Computed values

AlInO<sub>3</sub> [Pnma], electrons; HSE06 with spin–orbit coupling; Seebeck coefficient at 600 K (doping 1e+18 per cm³) -430 μV/K; Seebeck coefficient at 600 K (doping 1e+19 per cm³) -238 μV/K; Seebeck coefficient at 600 K (doping 1e+20 per cm³) -84 μV/K
BrF<sub>4</sub>I<sub>3</sub>Rb<sub>4</sub> [Amm2]; DFT (PBEsol); mean electron effective mass 0.78 electron masses
Ca<sub>2</sub>CuGa<sub>4</sub>Pt<sub>3</sub> [P-4m2]; DFT (r2SCAN); absorption of a small sphere in water (400 to 700 nm) 28 μm²/μm³; absorption of a small sphere in water (700 to 1350 nm) 3.7 μm²/μm³
AgBa<sub>2</sub>Br<sub>5</sub> [C2/c]; MGGAC; calculated band gap 3.36 eV
La3Ru2Si4 [C2/m]; DFT (r2SCAN); shear modulus 43.7 GPa; Young's modulus 114 GPa; Poisson ratio 0.30; density 6.31 g/cm³; hydrostatic bulk modulus 95.4 GPa; universal anisotropy index 0.76
C<sub>28</sub>H<sub>22</sub>Br<sub>4</sub>O<sub>4</sub> [P-1]; r²SCAN+rVV10; energy above hull 214 meV/atom; cohesive energy 5.03 eV/atom; density 2.08 g/cm³
IrO<sub>7</sub>V<sub>2</sub> [P-1]; r²SCAN+rVV10; density 3.99 g/cm³; energy above competing phases 104 meV/atom; cohesive energy 5.69 eV/atom; states at Fermi level 0.28 per eV per atom
BaCuFS [P4/nmm]; DFT (r2SCAN); volume 19.0 Å³ per atom
Ti5Si3 on ZnS(001); DFT (r2SCAN); interface energy 0.28 J/m²
MnS<sub>4</sub>SiTl<sub>2</sub> [C2/c]; r²SCAN+rVV10; hole mass (at 13° from [101]) 2.9 m_e; hole mass (along b) 4.3 m_e; hole mass (at 8° from [10−1]) 5.6 m_e
N<sub>3</sub>SY<sub>4</sub> [R-3m]; DFT (r2SCAN); bulk modulus 142 GPa
Sm2Pd4Ga3 [C2/m]; DFT (r2SCAN); formation energy -0.74 eV per atom
Ni<sub>3</sub>RuSi<sub>8</sub> [Pm-3m], ε<sub>biax</sub> = +2.4% in the (001) plane, all other strains zero; GFN1-xTB (tight binding); energy relative to the unstrained cell 11.74 meV/atom; mean in-plane stress, positive in tension 4.612 GPa
Cs<sub>2</sub>MnP<sub>2</sub>Se<sub>6</sub> [P2<sub>1</sub>/c]; r²SCAN+rVV10; mean Bader charge (Cs) 0.82 e; mean Bader charge (Mn) 1.18 e; mean Bader charge (P) 0.43 e; mean Bader charge (Se) -0.61 e
Ag<sub>2</sub>Cs<sub>2</sub>HfS<sub>4</sub> [C222]; MACE-MPA-0 (machine-learned potential); shear modulus (Hill average) 13.85 GPa; Young's modulus (Hill average) 34.90 GPa; highest zone-centre vibration of the computed cell 358.8 cm⁻¹; Poisson's ratio (Hill average) 0.260; longitudinal speed of sound in a polycrystal 2.996 km/s; transverse speed of sound in a polycrystal 1.706 km/s
calcite-type BCrO<sub>3</sub>; r²SCAN with spin–orbit coupling; orbital moments (spins along c, Cr) -0.024 μB; orbital moments (spins along a, Cr) -0.026 μB
HfLu<sub>2</sub>O<sub>5</sub> [Cmcm]; hybrid DFT (HSE06); calculated band gap 5.75 eV
Cu<sub>5</sub>Pd<sub>12</sub>Sr<sub>2</sub> [R-3m]; DFT (r2SCAN); electrons per atom (filled shells, Pd 4d) 9.5; band centre from the Fermi level (filled shells, Pd 4d) -2.42 eV; electrons per atom (filled shells, Cu 3d) 9.8; band centre from the Fermi level (filled shells, Cu 3d) -2.14 eV
SrPtIn6 [P4/mmm]; DFT (r2SCAN); root mean square Fermi speed 0.93 ×10⁶ m/s; coupling weighted logarithmic mean phonon energy 8.4 meV; coupling weighted root mean square phonon energy 11 meV; lambda times mean square phonon energy 48 meV²; phonon energy below which half of lambda lies 9.3 meV; highest phonon energy 24 meV
Co<sub>5</sub>MoTa<sub>6</sub> [Immm]; PBEsol+DMFT (remark: not the ground state); largest lasting moment of a d shell in the paramagnet 0.904 μB; largest instantaneous moment of a d shell 1.653 μB; mass enhancement of the quasiparticles 2.230
Au<sub>2</sub>Pd<sub>6</sub>Si [Amm2]; DFT (r2SCAN); unscreened plasma energy of free electrons 4.98 eV; least unscreened plasma energy over polarisations 4.10 eV; plasmonic quality −ε1/ε2 at 633 nm 0.40; sunlight absorbed by an opaque piece 36 %; daylight through a 10 nm film 26 %; width of hyperbolic range 0.00 eV
Sb<sub>3</sub>SrZn [C2/m]; DFT (r2SCAN); net magnetic moment 0.00 μB per atom
Ca<sub>4</sub>Ir<sub>8</sub>P<sub>7</sub> [P2<sub>1</sub>/m]; DFT (r2SCAN); bulk modulus 174 GPa
BFe<sub>14</sub>Y<sub>2</sub> [P4<sub>2</sub>/mnm]; HSE06+D3; lattice constant a 8.750 Å; lattice constant c 12.067 Å [experimental value: a = 8.732, c = 11.946 Å (tetragonal, single crystal)]